Simulation summary

compound  space group  system  functional  remark  result
Pt5AgZn6  Cmmm, #65  -  r²SCAN  -  C11 253 GPa; C12 147 GPa; C13 148 GPa; C22 252 GPa; C23 150 GPa; C33 221 GPa
SrAl2Si2  P63/mmc  -  r²SCAN  -  Fermi-level density of states 0.11 per eV per atom
Ca3Cu2Hg2P4  P-3m1, #164  -  r²SCAN  without LO-TO splitting  ω_max(Γ) 274 cm^-1
ScPtAl2  Cmcm, #63  -  r²SCAN  -  mean Bader basin volume V_Bader of Sc 11.6 Å³; mean Bader basin volume V_Bader of Pt 35.4 Å³; mean Bader basin volume V_Bader of Al 11.1 Å³
Cs2HfS3  Cmcm  at 300 K  r2SCAN+rVV10  -  lattice component of thermal conductivity (κl) 0.76 W/mK; κL (isotopically pure) 0.77 W/mK; κL at 100 nm grain size 0.66 W/mK; thermal diffusivity α (lattice only) 0.64 mm²/s; volumetric heat capacity at constant volume 1.19 MJ/(m³ K); anharmonic linewidth/frequency (heat-capacity-weighted, %) 5.5
KBa4Ti5O14F  P4/mmm, #123  -  r²SCAN  -  principal EFG component Vzz at the K site -1.07 ×10²¹ V/m²; potassium electric field gradient (EFG) asymmetry parameter 0.00; absolute value of the nuclear quadrupole coupling constant of potassium 1.56 MHz; highest K NQR frequency 0.779 MHz; principal EFG component Vzz at the F site 8.11 ×10²¹ V/m²; fluorine electric field gradient (EFG) asymmetry parameter 0.00
ordered GaTe0.5Se0.5  P-6m2, #187  +2.4% strain applied along the [11-20] axis  LDA  -  lowest q = 0 optical phonon frequency ν_opt (minus sign if imaginary) 22.59 cm^-1
Ac(OH)3  P6_3/m, #176  -  r²SCAN  -  per-atom electron population of the occupied Ac(6d) states 1.1; mean energy of the filled actinium 6d states measured from the valence band edge -2.54 eV; per-atom electron population of the occupied Ac(5f) states 0.4; mean energy of the filled actinium 5f states measured from the valence band edge -2.25 eV; per-atom electron population of the occupied O(2p) states 4.9; mean energy of the filled oxygen 2p states measured from the valence band edge -2.20 eV